Simulation summary

1. Zr$_{2}$IrSi$_{2}$ (C2/m, #12): r2SCAN meta-GGA electrons per atom (filled shells, Zr 4d) 3.1, band centre from the Fermi level (filled shells, Zr 4d) -2.39 eV, electrons per atom (filled shells, Ir 5d) 8.1, band centre from the Fermi level (filled shells, Ir 5d) -3.72 eV, electrons per atom (filled shells, Si 3p) 2.9, band centre from the Fermi level (filled shells, Si 3p) -3.93 eV
2. Li$_{4}$Y$_{3}$ScS$_{8}$ (R$\bar{3}$m, #166): r2SCAN meta-GGA electrons per atom (filled shells, Y 4d) 1.8, electrons per atom (filled shells, Sc 3d) 1.6, electrons per atom (filled shells, S 3p) 4.9, band centre from the valence band top (filled shells, S 3p) -1.83 eV
3. MgV$_{6}$O$_{15}$ (Cm, #8): r2SCAN+U electrons per atom (filled shells, V 3d) 2.9, band centre from the Fermi level (filled shells, V 3d) -5.00 eV, electrons per atom (filled shells, O 2p) 4.8, band centre from the Fermi level (filled shells, O 2p) -4.45 eV
4. RbUV$_{2}$O$_{8}$ (P$\bar{3}$m1, #164): r2SCAN+U electrons per atom (filled shells, Rb 4p) 6.0, band centre from the valence band top (filled shells, Rb 4p) -9.08 eV, electrons per atom (filled shells, U 6d) 1.5, band centre from the valence band top (filled shells, U 6d) -3.93 eV, electrons per atom (filled shells, U 5f) 2.5, band centre from the valence band top (filled shells, U 5f) -1.69 eV